First-principles data

formula & symmetry & theory & result & experiment \\
\hline
Rb$_{5}$Pu$_{3}$O$_{12}$ & P$\bar{6}$2m & r2SCAN+U & E$_{hull}$ 22 meV/atom; density of states at the Fermi level 0.05 per eV per atom; γ$_{band}$ 2.2 mJ/(mol K²); calculated density 5.94 g/cc; density of states at the Fermi level with spin-orbit coupling 0.05 per eV per atom & - \\
Sc$_{5}$RuAl$_{4}$ & P4/mmm & r2SCAN & E$_{hull}$ 6 meV/atom; cohesive energy 4.62 eV atom⁻¹; density of states at the Fermi level 0.38 per eV per atom; γ$_{band}$ 8.9 mJ/(mol K²); calculated density 3.87 g/cc & - \\
NiAs-type RhBi & - & r2SCAN & E$_{hull}$ 0.0 meV/atom; cohesive energy 4.05 eV atom⁻¹; density of states at the Fermi level 0.59 per eV per atom; γ$_{band}$ 2.78 mJ/(mol K²); calculated density 12.32 g/cc; heat of formation with spin-orbit effects included -0.117 eV atom⁻¹ & density = 12.65 g/cm³ (pycnometric) \\
La4In5 & P63/mcm & r2SCAN & E$_{hull}$ 109 meV/atom; cohesive energy 3.64 eV atom⁻¹; density of states at the Fermi level 0.79 per eV per atom; γ$_{band}$ 16.83 mJ/(mol K²); calculated density 6.81 g/cc & - \\
BaBi$_{2}$ & Cmcm & r2SCAN+rVV10 & E$_{hull}$ 31 meV/atom; cohesive energy 3.23 eV atom⁻¹; density of states at the Fermi level 0.24 per eV per atom; γ$_{band}$ 1.74 mJ/(mol K²); calculated density 8.37 g/cc; heat of formation with spin-orbit effects included -0.806 eV atom⁻¹ & - \\
NpAsS & P21/m & r2SCAN & E$_{hull}$ 0.0 meV/atom; cohesive energy 5.04 eV atom⁻¹; density of states at the Fermi level 0.11 per eV per atom; γ$_{band}$ 0.78 mJ/(mol K²); calculated density 8.70 g/cc; heat of formation with spin-orbit effects included -1.589 eV atom⁻¹ & - \\
SrRhSn$_{4}$ & Cmcm & r2SCAN & E$_{hull}$ 35 meV/atom; cohesive energy 3.85 eV atom⁻¹; density of states at the Fermi level 0.41 per eV per atom; γ$_{band}$ 5.82 mJ/(mol K²); calculated density 7.37 g/cc; heat of formation with spin-orbit effects included -0.468 eV atom⁻¹ & - \\
Ba2Sr3Ge4 & P21/c & r2SCAN & E$_{hull}$ 17 meV/atom; cohesive energy 3.46 eV atom⁻¹; density of states at the Fermi level 0.59 per eV per atom; γ$_{band}$ 12.51 mJ/(mol K²); calculated density 4.62 g/cc & - \\
Ba8PdPt3 & R-3m & r2SCAN+rVV10 & E$_{hull}$ 1 meV/atom; cohesive energy 3.99 eV atom⁻¹; density of states at the Fermi level 0.44 per eV per atom; γ$_{band}$ 12.4 mJ/(mol K²); calculated density 5.57 g/cc; heat of formation with spin-orbit effects included -0.568 eV atom⁻¹ & - \\
Zr$_{2}$BS MAX phase & - & r2SCAN & E$_{hull}$ 0.0 meV/atom; cohesive energy 6.51 eV atom⁻¹; density of states at the Fermi level 0.40 per eV per atom; γ$_{band}$ 3.76 mJ/(mol K²); calculated density 5.65 g/cc & - \\
Ta2Ru5P & Pbam & r2SCAN & E$_{hull}$ 0.0 meV/atom; cohesive energy 6.83 eV atom⁻¹; density of states at the Fermi level 0.33 per eV per atom; γ$_{band}$ 6.16 mJ/(mol K²); calculated density 13.16 g/cc; heat of formation with spin-orbit effects included -0.481 eV atom⁻¹ & - \\
Ca$_{3}$Ag$_{6}$Sn$_{5}$ & Immm & r2SCAN & E$_{hull}$ 11 meV/atom; cohesive energy 3.19 eV atom⁻¹; density of states at the Fermi level 0.39 per eV per atom; γ$_{band}$ 12.9 mJ/(mol K²); calculated density 6.97 g/cc; heat of formation with spin-orbit effects included -0.353 eV atom⁻¹ & - \\
Rh2Zn2Al7 & C2/m & r2SCAN & E$_{hull}$ 57 meV/atom; cohesive energy 4.00 eV atom⁻¹; density of states at the Fermi level 0.22 per eV per atom; γ$_{band}$ 5.7 mJ/(mol K²); calculated density 5.34 g/cc & - \\
La$_{2}$CuAu$_{3}$ & Fmmm & r2SCAN & E$_{hull}$ 0.0 meV/atom; cohesive energy 4.42 eV atom⁻¹; density of states at the Fermi level 0.66 per eV per atom; γ$_{band}$ 9.30 mJ/(mol K²); calculated density 10.99 g/cc; heat of formation with spin-orbit effects included -0.773 eV atom⁻¹ & - \\
HfTiSbAs & P$\bar{3}$m1 & r2SCAN & E$_{hull}$ 4 meV/atom; cohesive energy 5.00 eV atom⁻¹; density of states at the Fermi level 0.32 per eV per atom; γ$_{band}$ 3.08 mJ/(mol K²); calculated density 8.60 g/cc; heat of formation with spin-orbit effects included -0.882 eV atom⁻¹ & - \\
La3IrGa3Ge2 & P-62m & r2SCAN & E$_{hull}$ 43 meV/atom; cohesive energy 4.75 eV atom⁻¹; density of states at the Fermi level 0.30 per eV per atom; γ$_{band}$ 6.39 mJ/(mol K²); calculated density 7.92 g/cc; heat of formation with spin-orbit effects included -0.838 eV atom⁻¹ & - \\